First-principles data

HSE06 run on cadmium rhodium oxide CdRh2O4 in Fd-3m, (111) slab, outermost layer half a layer of Rh, subsurface Cd, from the bulk band edges finished: surface ionization energy = 4.48 eV
r2SCAN run on K2PtH4 in P42/mnm finished: distance to the next valence band = 0.00 eV
r2SCAN+rVV10 run on AuSbI4 in C2/c finished: energy above hull = 81 meV/atom, cohesive energy = 2.25 eV/atom, density = 5.03 g/cm³, formation energy with spin-orbit coupling = -0.150 eV/atom
vdW-DF-C09 run on Hf3ZrO8 in P-4m2, -1% biaxial strain in the (001) plane (remark: doubtful) finished: hole mass (harmonic mean over directions) = 1.169 m_e
r2SCAN run on CaSnP4O12 in C2/c (remark: has imaginary modes) finished: electronic permittivity = 2.67, refractive index = 1.63, birefringence = 0.038, reflectance below the gap = 0.058, electronic polarisability = 23.1 Å³ per formula unit, highest polar longitudinal frequency = 1336 cm-1
TM run on 2H-WTe2, under 3 GPa finished: electron effective mass = 0.39 electron masses
r2SCAN run on AcTh2GeN5 in I4/mcm finished: field gradient Vzz (Ac) = -14.2 ×10²¹ V/m², field gradient's asymmetry (Ac) = 0.00, field gradient Vzz (Th) = -25.3 ×10²¹ V/m², field gradient's asymmetry (Th) = 0.61, quadrupole coupling size (Th) = 1903 MHz, highest NQR line (Th) = 537 MHz
HSE06 run on sodium silver gallium telluride NaAgGa2Te4 in I-4, -1.5% equibiaxial strain in (001) finished: lattice constant a = 6.558 Å, lattice constant c = 12.04 Å, density = 5.009 g/cm³, mean distance to the nearest neighbour = 2.699 Å, shortest distance from Te to its first shell of neighbours = 2.627 Å, longest distance from Te to its first shell of neighbours = 2.975 Å
r2SCAN+rVV10 run on BaSrRhAs in Amm2 finished: nearest neighbours (Rh–As) = 2.53 Å, nearest neighbours (Ba–Rh) = 2.94 Å, nearest neighbours (Sr–As) = 3.02 Å
r2SCAN run on Zr5AuZn4 in P4/mmm finished: states at the Fermi level per eV per atom of its element (Zr 4d) = 0.59, states at the Fermi level per eV per atom of its element (Au 5d) = 0.14, states at the Fermi level per eV per atom of its element (Zn 3d) = 0.007
HSE06 run on ScP3O9 in Cc finished: electronic permittivity = 2.53, refractive index = 1.59, birefringence = 0.021, reflectance below the gap = 0.052, electronic polarisability = 13.9 Å³ per formula unit
r2SCAN+rVV10 run on Pb2SbAt in R-3m finished: sunlight absorbed by an opaque piece = 42 %, daylight through a 10 nm film = 11 %, width of hyperbolic range = 0.00 eV, mean interband ε2 from 800 to 2500 nm = 9.8